DFT results

compound, functional, remark, vibrational entropy at 300 K [k_B per atom], zero-point vibrational energy [meV/atom]
amorphous Ta2O5-doped HfO2 (17.6 mol% Ta2O5), r2SCAN+rVV10, a learned potential made the glass, 2.45, 68.8